DFT results

With r²SCAN, we obtain for tetragonal ordered PtSe0.5S0.5 in P-4m2 a formation energy from the elements of -0.45 eV per atom.
With HSE, we obtain for trigonal Li3AgAu2At6 in P31m a formation energy from the elements of -0.87 eV per atom.